| Compound | Functional | Interface energy per unit area [J m-2] |
|---|---|---|
| ScSn2/Ga2AsSb(110) | r²SCAN | 0.20 |
| Ta2Si on SiGe(001) | r²SCAN | 1.36 |